Crystal  Space group  Functional  Result
BiPSTe2  R3m  PBE+D3(BJ)  unit cell volume (hexagonal axes, Z = 3) 390.5 Å³
B4C (tetraboron carbide)  Cm  AM05  unit cell volume 214.8 Å³; number of atoms in the cell 30